Calculated properties

r2SCAN with HSE06 band edges gives interstitial H in Li2CdSiS4 (space group Pmn21) (in the growth that favours it most) a defect formation energy E^f for a mid-gap Fermi level of 1.58 eV. r2SCAN with HSE06 band edges predicts that Li on Mg's site in MgSiAsP (space group I212121) (in the growth that favours it most) has a defect formation energy E^f for a mid-gap Fermi level of 0.56 eV. r2SCAN with HSE06 band edges gives Tb$_\text{Al}$ in Al8 As7 Sb1 (space group F$\bar{4}$3m) (site 16e at 0.62 0.62 0.62, in the growth that favours it most) a defect formation energy E^f for a mid-gap Fermi level of 1.80 eV. r2SCAN with HSE06 band edges predicts that Ga on In's site in InGa3N4 (space group P3m1) (in equilibrium with the phases into which the crystal would decompose) (remark: Its formation energy is below zero at every Fermi level, so either the crystal takes up this defect in bulk, or a competing phase that would limit it isn't listed) has a defect formation energy E^f for a mid-gap Fermi level of -0.57 eV. r2SCAN+rVV10 with HSE06 band edges predicts that Li$_\text{Hg}$ in Hg1 Mg1 Se4 Zn2 (space group I$\bar{4}$2m) (in the growth that favours it most) (remark: further charges may be stable) has a defect formation energy E^f for a mid-gap Fermi level of 0.15 eV. r2SCAN with HSE06 band edges gives Nd$_\text{Ga}$ in Ba1 Ga1 Nd1 O4 (space group P2$_1$2$_1$2$_1$) (in the growth that favours it most) a defect formation energy E^f for a mid-gap Fermi level of 1.75 eV. r2SCAN+rVV10 with HSE06 band edges predicts that v$_\text{Bi}$ in As1 Bi2 Ca6 P1 (space group P2$_1$/c) (in the growth that favours it most) has a defect formation energy E^f for a mid-gap Fermi level of 1.96 eV. r2SCAN with HSE06 band edges predicts that N$_\text{Se}$ in Bi1 Co1 Se1 (space group P2$_1$3) (in the growth that favours it most) has a defect formation energy E^f for a mid-gap Fermi level of 3.79 eV.